Simulation summary

orthorhombic CN2NbZr3 (Imm2) was studied in MS-B86bl (remark: doubtful: it includes the strain energy of another functional's geometry), where its heat of formation equals -1.1 eV/atom.
rhombohedral EuHfP2 (R-3m) was studied in DFT (r2SCAN), where its heat of formation equals -1.5 eV/atom.
Within r2SCAN+U, monoclinic BaFe2O6Ti (C2/m) is found to have a heat of formation of -2.5 eV/atom.
RbNp2F8 (C2/m) was studied in DFT (r2SCAN), where its heat of formation equals -3.9 eV/atom.
Within DFT (r2SCAN), hexagonal HfLi2N2 (P63mc) is found to have a heat of formation of -1.3 eV/atom.
orthorhombic AsIn3NP (Imm2) was studied in DFT (PBEsol), where its heat of formation equals 0.0 eV/atom.
Within DFT (r2SCAN), rhombohedral Ga3Ni4 (R-3) is found to have a heat of formation of -0.3 eV/atom.
Within DFT (r2SCAN), B2 AgMg is found to have a heat of formation of -0.2 eV/atom. As measured, it has a formation enthalpy of -9.2 kcal/mol, or -0.199 eV/atom (298 K).
Within HSE06+D3, monoclinic AsNb2Rb3Se11 (Cc) is found to have a heat of formation of -0.8 eV/atom.
Within hybrid DFT (HSE06), tetragonal Ba2Cr2F2OSe2 (I4/mmm) (remark: not the ground state) is found to have a heat of formation of -2.4 eV/atom.
Within DFT (r2SCAN), triclinic MgNO5ScZr2 (P1) is found to have a heat of formation of -3.2 eV/atom.
Within DFT (r2SCAN), orthorhombic AsTeTi (Immm) is found to have a heat of formation of -0.8 eV/atom.
Within DFT (r2SCAN), CaAuGa2 (Cmcm) is found to have a heat of formation of -0.6 eV/atom.
cubic Au4NiY (F-43m) was studied in DFT (PBEsol), where its heat of formation equals -0.2 eV/atom.
monoclinic N2SSeTeY4 (Cm) was studied in DFT (r2SCAN), where its heat of formation equals -2.1 eV/atom.
rhombohedral K3NaO12Ta4 (R3m) was studied in DFT (r2SCAN), where its heat of formation equals -2.9 eV/atom.